formula	space group	method	electron DOS effective mass [mₑ]	CB effective density of states at 300 K [cm^-3]	energy difference between the first and second conduction bands [eV]	hole effective mass m$_h$* [mₑ]	valence-band density-of-states effective mass [mₑ]	effective density of states at the valence band edge at 300 K [cm^-3]
ZnBeTe2	Pmc21	r2SCAN+rVV10	0.48	8.2e+18	0.17	0.51	0.63	1.2e+19